When Na2WO4 (C2/c) is calculated with r2SCAN+rVV10, the theoretical density is 5.36 g/cc and the cohesive energy (E$_{coh}$) is 5.44 eV/atom. When Lu2Au2Al (P4/mbm) is calculated with r2SCAN meta-GGA, the theoretical density is 12.03 g/cc, the E$_{hull}$ (compound itself excluded from the hull) is 91 meV atom⁻¹, the cohesive energy (E$_{coh}$) is 4.61 eV/atom and the D(E$_{F}$) is 0.48 per eV per atom. We ran r2SCAN meta-GGA on K3Fe4S6 (C2/m) and found that its theoretical density is 3.02 g/cc, its E$_{hull}$ (compound itself excluded from the hull) is 1 meV atom⁻¹ and its cohesive energy (E$_{coh}$) is 3.97 eV/atom. We ran r2SCAN meta-GGA on orthorhombic Ag$_{3}$SrTa$_{3}$O$_{10}$ (Fmm2, orthorhombic) and found that its theoretical density is 7.87 g/cc, its E$_{hull}$ (compound itself excluded from the hull) is 32 meV atom⁻¹ and its cohesive energy (E$_{coh}$) is 6.08 eV/atom. We ran DFT (PBE) on orthorhombic Li$_{2}$BaGe (Pmmn, orthorhombic) and found that its theoretical density is 3.67 g/cc, its E$_{hull}$ (compound itself excluded from the hull) is -17 meV atom⁻¹, its cohesive energy (E$_{coh}$) is 2.62 eV/atom and its D(E$_{F}$) is 0.116 per eV per atom. We ran r2SCAN meta-GGA on monoclinic Ag$_{2}$CuPtO$_{4}$ (P2/m, monoclinic) and found that its theoretical density is 8.50 g/cc, its E$_{hull}$ (compound itself excluded from the hull) is -14 meV atom⁻¹ and its cohesive energy (E$_{coh}$) is 3.84 eV/atom. When monoclinic copper germanium sulfide is calculated with r2SCAN meta-GGA, the theoretical density is 4.48 g/cc, the E$_{hull}$ (compound itself excluded from the hull) is 9 meV atom⁻¹ and the cohesive energy (E$_{coh}$) is 3.83 eV/atom. When Cu2GeS3 (Cc) is measured, the density is 4.36 g/cm³. We ran r2SCAN+U on rhombohedral Rb$_{4}$NiPd$_{3}$F$_{12}$ (R-3m, rhombohedral) and found that its theoretical density is 5.16 g/cc. We ran r2SCAN meta-GGA on orthorhombic thallium(I) orthovanadate (Imm2, orthorhombic) and found that its theoretical density is 7.68 g/cc, its E$_{hull}$ (compound itself excluded from the hull) is -35 meV atom⁻¹ and its cohesive energy (E$_{coh}$) is 4.45 eV/atom. When monoclinic SrMnF$_{5}$ (C2/c, monoclinic) is calculated with r2SCAN+U, the theoretical density is 3.50 g/cc and the E$_{hull}$ (compound itself excluded from the hull) is -14 meV atom⁻¹. When tetragonal Au$_{4}$Zn$_{3}$Bi$_{2}$ (I4/mmm, tetragonal) is calculated with r2SCAN+rVV10, the theoretical density is 13.58 g/cc, the E$_{hull}$ (compound itself excluded from the hull) is 68 meV atom⁻¹, the cohesive energy (E$_{coh}$) is 2.91 eV/atom and the D(E$_{F}$) is 0.24 per eV per atom. We ran DFT (PBEsol) on hexagonal Nb$_{2}$SiAs (P6$_{3}$/mmc, hexagonal) and found that its theoretical density is 7.001 g/cc, its mean nearest-neighbor separation is 2.535 Å, its cell parameter a is 3.634 Å, its c lattice constant is 11.98 Å and its average of the 6 shortest interatomic distances from the Si site is 2.488 Å. We ran r2SCAN+U on Ca3Fe2Si3O12 (Ia-3d) and found that its theoretical density is 3.84 g/cc and its E$_{hull}$ (compound itself excluded from the hull) is -19 meV atom⁻¹. In experiments on Ca3Fe2Si3O12 (Ia-3d), the density is 3.86 g/cm³ (andradite garnet). When tetragonal SrGa$_{2}$Al$_{2}$ (I4/mmm, tetragonal) is calculated with r2SCAN meta-GGA, the theoretical density is 4.46 g/cc, the E$_{hull}$ (compound itself excluded from the hull) is -33 meV atom⁻¹, the cohesive energy (E$_{coh}$) is 3.37 eV/atom and the D(E$_{F}$) is 0.27 per eV per atom. We ran DFT (PBEsol) on hexagonal PtTe (P6$_{3}$/mmc, hexagonal) and found that its theoretical density is 12.51 g/cc, its mean nearest-neighbor separation is 2.787 Å, its cell parameter a is 4.226 Å, its c lattice constant is 5.537 Å and its average of the 6 shortest interatomic distances from the Pt site is 2.793 Å. When PtTe (P63/mmc) is measured, a = 4.111, c = 5.446 Å (NiAs type). We ran r2SCAN+rVV10 on β-potassium bismuth sulfide and found that its theoretical density is 4.84 g/cc, its E$_{hull}$ (compound itself excluded from the hull) is -74 meV atom⁻¹ and its cohesive energy (E$_{coh}$) is 3.36 eV/atom.